Computed values

4H-silicon carbide, Be-on-Si substitution (Be_Si), growth environment in which the defect forms most readily, lattice site 2b (1/3, 2/3, 0.25) | r2SCAN with HSE06 band edges (remark: further charges may be stable) | ΔHf (EF = E_VBM + Eg/2): 2.63 eV
Ni3AlB in No. 194 | r2SCAN | unscreened Drude ħω_p: 4.36 eV | ħω of the lowest plasmon: 17.44 eV | −ε1/ε2 at 633 nm: 0.32 | total solar absorptance of an opaque surface: 44 % | VLT (10 nm film): 45 % | bandwidth of hyperbolic dispersion: 0.00 eV
CsAgZnSe2 in No. 67 | r2SCAN+rVV10 shifted to the HSE06 gap | energy at which direct absorption first reaches 1 per micrometre: 3.30 eV | calculated onset–gap separation (E_onset − E_gap): 0.46 eV | energy at which direct absorption first reaches 10 per micrometre: 3.55 eV | direct absorption coefficient at 589 nm: 0.00 per μm | ideal solar conversion efficiency of a 0.5 micron thick PV cell without phonon-assisted absorption: 2.3 %
Ag2NiGeSe4 in I-4, spins alternating (110) planes | HISS (remark: doubtful) | energy with respect to the ferromagnetically initialized state: -1.53 meV per Ni atom
TaNbMo2 in No. 216 | PBEsol | DOS within ~0.2 eV of EF: 0.693 states/eV per atom | mean carrier speed at the Fermi energy: 6.849 10⁵ m/s | Hill-averaged shear modulus GH: 80.22 GPa | Hill-averaged Young's modulus: 216.5 GPa | Drude plasma energy ħω_p averaged over directions: 8.171 eV | ρ × λ (directional average): 6.438 10⁻¹⁶ Ω m²
Hf3Ni7 in No. 2 | r2SCAN | shear modulus μ: 56.0 GPa | elastic modulus: 153 GPa | Poisson's ratio (μ): 0.37 | ρ_calc: 11.8 g/cm³ | bulk modulus B: 189 GPa | AU: 1.4
KEuHgBi in No. 216 | r2SCAN+rVV10 | effective mass of electrons: 0.16 m0
Ti3CoNi2 in No. 123 | r2SCAN | density of states at the Fermi energy: 0.86 per eV per atom
a-CaO deposited on 1L WSe2 | dielectric-dependent PBE0 (remark: a learned potential made the glass; this method failed its lab check) | calculated band gap of the dielectric: 4.768 eV
kesterite-type CZTSe, antisite Zn on the Sn sublattice (Zn_Sn) | r2SCAN with HSE06 band edges (remark: further charges may be stable) | trap level Et − Ev (2-/1-): 0.19 eV | trap depth Ec − Et (2-/1-): 0.59 eV
BaScHS2 in No. 123 | r2SCAN | energy offset between the first and second valence bands: 0.52 eV
Cr4OF11 in No. 5 | r2SCAN+U | phonon contribution to the Helmholtz free energy (T = 50 K): 63 meV per atom | phonon contribution to the Helmholtz free energy (T = 100 K): 62 meV per atom | phonon contribution to the Helmholtz free energy (T = 200 K): 54 meV per atom | phonon contribution to the Helmholtz free energy (T = 298 K): 38 meV per atom | phonon contribution to the Helmholtz free energy (T = 600 K): -47 meV per atom | phonon contribution to the Helmholtz free energy (T = 1000 K): -216 meV per atom
Ta3WC3 (11-20) surface in No. 160, slab thickness = 7.7 Å | HSE06 (remark: doubtful: it includes the strain energy of another functional's geometry) | specific surface energy: 3.51 J/m^2
Ta2Te2Se in C2/m | r2SCAN+rVV10 | n(Ta 5d) per atom summed over filled states: 4.1 | centroid of the occupied Ta 5d PDOS (EF = 0): -2.41 eV | n(Te 5s) per atom summed over filled states: 1.8 | centroid of the occupied Te 5s PDOS (EF = 0): -11.50 eV | n(Te 5p) per atom summed over filled states: 4.1 | centroid of the occupied Te 5p PDOS (EF = 0): -3.27 eV
Y3PtNi2 in No. 123 | r2SCAN | DOS within ~0.2 eV of EF: 0.609 states/eV per atom
Li2HgSe2 in No. 139 | evGW@r2SCAN | calculated electronic band gap: 2.03 eV
Sr3MnO5 in No. 140 | r2SCAN+U | B/G: 1.87 | longitudinal sound velocity: 5.56 km/s | vt: 3.10 km/s | average acoustic velocity: 3.45 km/s | Debye temperature: 419 K | κL,min: 1.1 W m⁻¹ K⁻¹
SrB5O7F3 in No. 36 | r2SCAN | Vzz at the Sr nucleus: 3.18 ×10²¹ V/m² | EFG asymmetry (Sr): 0.01 | abs(CQ) for Sr: 23.5 MHz | highest pure quadrupole resonance frequency of strontium: 3.91 MHz
rock-salt gallium(III) nitride in No. 225 | r2SCAN | phonon contribution to the Helmholtz free energy (T = 50 K): 62 meV per atom | phonon contribution to the Helmholtz free energy (T = 100 K): 61 meV per atom | phonon contribution to the Helmholtz free energy (T = 200 K): 53 meV per atom | phonon contribution to the Helmholtz free energy (T = 298 K): 36 meV per atom | phonon contribution to the Helmholtz free energy (T = 600 K): -50 meV per atom | phonon contribution to the Helmholtz free energy (T = 1000 K): -222 meV per atom
SrCaPd2Zn in Imm2, (001) surface, ending in Sr over Pd2Zn and, on the other side, ending in Ca over Pd2Zn | r2SCAN | average surface formation energy: 0.71 J/m^2 | half the trace of the mean surface stress tensor (tensile positive): 1.5 N/m
Na2Sn(PO4)2 in No. 147 | r2SCAN shifted to the HSE06 gap | ordinary refractive index at 589 nm: 1.58 | index of refraction along c at a wavelength of 589 nm: 1.60
La3Mg3Ir2Au in P-62m | r2SCAN | bandwidth of hyperbolic dispersion: 0.00 eV | mean imaginary dielectric constant ε₂ due to interband transitions at wavelengths of 800 to 2500 nm: 41
Y3Cu4Si4 (121) surface in No. 71 | r2SCAN | workfunction: 3.90 eV
YPtGa in No. 62 | r2SCAN | shear modulus μ: 35 GPa | elastic modulus: 95 GPa
CrNi14Ge in No. 123 | r2SCAN | volume: 10.8 A^3/atom
Mg3Ag4 in No. 139 | r2SCAN | formation energy: -0.18 eV per atom
CdSb2S3Br2 in No. 12 | r2SCAN+rVV10 | effective mass of electrons: 0.41 m0
In2GeS4 (100) surface in No. 62, terminated by S over Ge, from the bulk band edges | HSE06 | conduction band minimum below the vacuum level: 4.81 eV
Ca3Cu2Zn2P4 in No. 164, uniaxially strained by -4.5% along [0001], zero transverse strain | r2SCAN+rVV10 | calculated Eg^dir: 0.485 eV
Fr2NaAcI6 in No. 225 | r2SCAN+rVV10 | average QTAIM atomic volume of Fr: 51.8 Å³ | average QTAIM atomic volume of Na: 9.3 Å³ | average QTAIM atomic volume of Ac: 25.9 Å³ | average QTAIM atomic volume of I: 57.9 Å³
CuInGa4Se8 in No. 111 | r2SCAN+rVV10 | shear modulus μ: 25.4 GPa | elastic modulus: 64.5 GPa | Poisson's ratio (μ): 0.27 | ρ_calc: 5.35 g/cm³ | bulk modulus B: 46.9 GPa | AU: 1.2
In3GaP4 (100) surface in No. 215, terminated by a half layer of In over 2 P, from the bulk band edges | r2SCAN | surface ionization potential: 4.84 eV